| Compound | Space group | System | Theory | Remark | Result |
|---|---|---|---|---|---|
| monoclinic CeBr8 | C2/c | - | r²SCAN+rVV10 shifted to the HSE06 gap | - | long-wavelength limit of the optical refractive index n_∞ 2.19; clamped-ion dielectric permittivity ε(∞) 4.80; refractive index at 589 nm 2.46; birefringence Δn at long wavelengths 0.436; optical birefringence at 589 nm 0.581; lowest photon energy with direct absorption coefficient α_dir ≥ 1 μm⁻¹ 1.94 eV |
| half-Heusler TiIrSb | F-43m | - | r²SCAN | - | average Ti vibrational frequency ω_av 244 cm⁻¹; average Ir vibrational frequency ω_av 134 cm⁻¹; average Sb vibrational frequency ω_av 166 cm⁻¹ |
| monoclinic Cs3Sr2UTe6 | C2/m | - | r²SCAN+rVV10 | - | nearest-neighbour bond length d(U–Te) 3.02 Å; nearest-neighbour bond length d(Sr–Te) 3.32 Å; nearest-neighbour bond length d(Cs–Te) 3.75 Å |
| CsKSn2Bi2 | P3m1 | - | r²SCAN+rVV10 | - | m_e* 0.21 m0 |
| wurtzite AlN | - | point defect Ru(i) | DD-RSH-CAM | - | zero-phonon energy for hole capture at a centre of charge +1 4.00 eV; average phonon energy for hole capture in charge state +1 80 meV |
| film of hexagonal MoTe2 (0001) on rhombohedral BaGeF6 (11-20) | - | - | r²SCAN+rVV10 with HSE06 band edges | - | valence-band edge of the film above that of the substrate 5.52 eV; conduction-band edge of the film above that of the substrate -1.83 eV |
| orthorhombic BaCaSn | Pnma | 600 K | r²SCAN | - | κ_L,a 0.74 W/mK; κ_ph ∥ b 0.87 W/mK; LTC along the c-axis 0.75 W/mK |
| Cd3Mn/Al2O3 | - | - | r²SCAN with HSE06 band edges | a learned potential made the glass; doubtful | φ_Bp 4.528 eV |
| Cs2AgAs | Cmcm | +1.5% biaxial strain in the (001) plane | r²SCAN+D4 | - | min. optical phonon freq. at Γ (imag. as negative) 37.52 cm⁻¹; mean clamped-ion dielectric constant 6.224; direction-averaged n(0) 2.495 |
| monoclinic C8H8BrNO2 | P21 | - | r²SCAN+rVV10 | - | principal EFG component V_zz at the N site -7.65 ×10²¹ V/m²; asymmetry parameter of the electric field gradient at N 0.36; absolute value of the nuclear quadrupole coupling constant of nitrogen 3.78 MHz; max. NQR freq. (N) 3.18 MHz; principal EFG component V_zz at the Br site 74.2 ×10²¹ V/m²; asymmetry parameter of the electric field gradient at Br 0.03 |
| monoclinic La2CoRh2Ni | C2/m | - | r²SCAN | - | min. optical phonon freq. at Γ (imag. as negative) 84.87 cm⁻¹ |
| delta-BiB3O6 | - | point defect Sn(Bi) | r²SCAN with HSE06 band edges | - | (+1/0) defect level above the top of the valence band 1.94 eV; (+1/0) defect level below the bottom of the conduction band 3.44 eV; (0/-1) defect level above the top of the valence band 2.26 eV; (0/-1) defect level below the bottom of the conduction band 3.12 eV |
| monoclinic AuGaI4 | P2/c | - | optB86b-vdW | - | magnetization M 0.00 μB/atom |
| monoclinic Ag2In2Te3S | C2 | - | HSE06 + spin-orbit coupling | - | thermoelectric power of the undoped crystal at 600 K -548 uV/K; thermoelectric power of the undoped crystal at 900 K -376 uV/K |
| hexagonal Zr5InSb3 | P63/mcm | recoil-free γ-ray resonance absorption by antimony-121 | r²SCAN | - | δ(Sb) relative to InSb 1.88 mm/s; antimony nuclear quadrupole coupling e²Qq -0.86 mm/s; principal EFG component V_zz at the Sb site 1.95 ×10²¹ V/m²; asymmetry parameter of the electric field gradient at Sb 0.89 |
| Cd2GeSiP4 | I-4 | neutral Ge vacancy, Ge-rich | r²SCAN | ends as P on Ge's site beside a vacancy of P | change in total magnetic moment 0.0 Bohr magnetons |
| Sc4CSe2S | Cmmm | - | HSE06 | - | cell volume per atom 17.8 Å³ per atom |
| monoclinic BaSrPtCl | P21/m | - | PBEsol | - | cell volume per atom 29.5 Å³ per atom |
| AuAl | P21/m | - | HISS | - | cell volume per atom 16.9 Å³ per atom |
| tetragonal Ba2AgTe4 | P-4m2 | - | r²SCAN+rVV10 | - | per-atom electron population of the occupied Ag(4d) states 9.9; occupied Ag 4d band centre relative to E_F -3.98 eV; per-atom electron population of the occupied Ba(5p) states 6.0; occupied Ba 5p band centre relative to E_F -12.99 eV; per-atom electron population of the occupied Te(5s) states 1.9; occupied Te 5s band centre relative to E_F -10.50 eV |
| triclinic C16H28Cl6MnN4 | P-1 | - | r²SCAN+rVV10 | - | nearest-neighbour bond length d(N–H) 1.03 Å; nearest-neighbour bond length d(H–C) 1.08 Å; minimum C–C interatomic distance 1.39 Å; nearest-neighbour bond length d(H–Cl) 2.19 Å; nearest-neighbour bond length d(Mn–Cl) 2.50 Å |
| tetragonal LaPd2Ga2 | P4/nmm | - | r²SCAN | - | volume-normalised absorption cross-section of a small spherical particle in water over 400–700 nm 29 μm²/μm³; volume-normalised absorption cross-section of a small spherical particle in water over 700–1350 nm 4.8 μm²/μm³ |
| monoclinic Y2FeCrO6 | P21/c | - | r²SCAN+U | - | effective DOS N_v (T = 300 K) 2.4e+20 cm^-3; E(VB) − E(VB−1) in the spin channel of the valence-band maximum 0.00 eV; magnitude of the VBM offset between spin channels 0.68 eV |
| Fd-3m YRh2(100) on Fm-3m LiCl(100) | - | - | r²SCAN+rVV10 with HSE06 band edges | this method failed a lab check: a barrier's change between two metals on one substrate | φ_Bn 3.16 eV; φ_Bp 4.73 eV |